First-principles data

compound	symmetry	system	method	cleaving energy [J/m^2]
Hf2ZrSe6	C2/m	2D sheet, 2-layer	PET-MAD-S 1.6+D3(BJ) (machine-learned potential)	0.3
HfSTe	P3m1	2D sheet, 2-layer	PBE+D3(BJ)	0.4